DFT results

[r²SCAN with HSE06 band edges] orthorhombic KCaF3 (potassium calcium trifluoride) (Pnma), V_{F}, 4c site (0.47, 0.25, 0.58), most favorable growth conditions for this defect: formation energy with Fermi level in mid gap = -1.37 eV
[r²SCAN with HSE06 band edges] trigonal AgScS2 (P-3m1), Mg_{Sc}, under the most favorable growth conditions for the defect: formation energy with Fermi level in mid gap = 0.21 eV
[r²SCAN+rVV10 with HSE06 band edges] orthorhombic Nb2PS10 (P2_12_12), V_{P}, under the most favorable growth conditions for the defect (remark: further charges may be stable): formation energy with Fermi level in mid gap = 1.70 eV
[r²SCAN with HSE06 band edges] GeNb2O6 (Cc), Er on Ge's site, in the growth that favours it most (remark: further charges may be stable): formation energy with Fermi level in mid gap = 0.56 eV
[r²SCAN with HSE06 band edges] wurtzite zinc monoselenide, Br_{Se}, under the most favorable growth conditions for the defect: formation energy with Fermi level in mid gap = 0.24 eV
[r²SCAN with HSE06 band edges] orthorhombic Ba2Si (dibarium silicide) (Pnma), N_{Si}, under the most favorable growth conditions for the defect (remark: further charges may be stable): formation energy with Fermi level in mid gap = 1.27 eV
[r²SCAN with HSE06 band edges] tetragonal double perovskite Sr2GaSbO6, Ga_{Sb}, under the most favorable growth conditions for the defect: formation energy with Fermi level in mid gap = 2.05 eV
[r²SCAN with HSE06 band edges] orthorhombic Sr7GeN6 (Pbcn), Li_{Sr}, 8d site (0.04, 0.24, 0.52), in equilibrium with the host's decomposition products (remark: further charges may be stable): formation energy with Fermi level in mid gap = 1.36 eV